DFT results

| Formula | Symmetry | Theory | Formation energy per Li atom by the RPA [eV] |
|---|---|---|---|
| LiCu5Si2 | Pmm2 | derived from the RPA on formation and cohesion (on PBEsol's orbitals) | -0.89 |